With DFT-PBEsol, we obtain for Mg3Rh3In [#166] a calculated band gap of 0.00 eV.
With DFT-HSE06, we obtain for YBS3O12 [C2/c] a calculated band gap of 7.57 eV.
With r²SCAN+rVV10, we obtain for CsOsP [P4/nmm] a calculated band gap of 0.00 eV.
With GW (G₀W₀@r²SCAN), we obtain for La2ScTaO7 [#74] a calculated band gap of 5.56 eV.